Q: What does r²SCAN with HSE06 band edges give for N on Se's site in Zn8TeSe7 (F-43m) (site 24g at 0.5 0.25 0.25, in the growth that favours it most)?
A: The E_form at the VBM (q = +1) is 3.33 eV, the E_form at the VBM (q = 0) is 2.66 eV and the E_form at the VBM (q = -1) is 2.76 eV.